Computed values

Bi₂PtBa (Cmmm) was studied in r2SCAN+rVV10, where its D(EF) with spin-orbit interaction equals 0.16 per eV per atom.